ZnCa2NSb in P4/mmm was studied in PET-OMAD-S (machine-learned potential), where its B0 equals 72 GPa.

Within r2SCAN, In8Mg4Sr in I4/mmm is found to have a B0 of 42 GPa.

Al2HfTi3C2 in P3m1 was studied in PET-OMat-S (machine-learned potential), where its B0 equals 133 GPa.

SmBS3 in Pna21 was studied in r2SCAN, where its B0 equals 60 GPa.

Within r2SCAN, Be5Zn2Hg3Te10 in I-42d is found to have a B0 of 51 GPa.

Within PBEsol, Ni5GeAs in P4/mmm is found to have a B0 of 198 GPa.

Pt3Nb2 in I4/mmm was studied in PBEsol, where its B0 equals 256 GPa.

PbTaTi2 in P4/mmm was studied in PBEsol, where its B0 equals 131 GPa.

Within PBEsol, α-Hf is found to have a B0 of 114 GPa. When Hf (P63/mmc) is measured, the bulk modulus is 110 GPa (hexagonal).

Cd4STe3 in R3m was studied in Stillinger-Weber (force field), where its B0 equals 47 GPa.

Within r2SCAN, RuNbAs in F-43m is found to have a B0 of 198 GPa.

Within r2SCAN, Ni3Ta in Pmmn is found to have a B0 of 244 GPa.

CrVP2O8 in P1 was studied in r2SCAN+U, where its B0 equals 162 GPa.

La4Sr3O3 in I4/mmm was studied in r2SCAN+rVV10, where its B0 equals 43 GPa.

InAlPd2Ta2 in P-4m2 was studied in PBEsol, where its B0 equals 163 GPa.

Within r2SCAN, NbHfCAs in P-3m1 is found to have a B0 of 199 GPa.

Within r2SCAN+rVV10, YKGeS4 in P21 is found to have a B0 of 30 GPa.

Within PBEsol, LaLiTe2 in R-3m is found to have a B0 of 34 GPa.

Within r2SCAN+rVV10, SnTlY in I41/amd is found to have a B0 of 64 GPa.

Within r2SCAN, Os3ReBaSi4 in Pm is found to have a B0 of 187 GPa.

arsenopyrite-type RuSbS was studied in r2SCAN+rVV10, where its B0 equals 148 GPa.

ZnGe2Cl6 in P-31m was studied in r2SCAN, where its B0 equals 14 GPa.

Within r2SCAN, Hf2BSb in P63/mmc is found to have a B0 of 132 GPa.

VCdF6 in P-1 was studied in r2SCAN+U, where its B0 equals 20 GPa.